| formula | space group | theory | unit cell volume (Z = 2) [Å³] |
|---|---|---|---|
| Ti2NiB2 | Cmmm | hybrid DFT (HSE06) | 103.8 |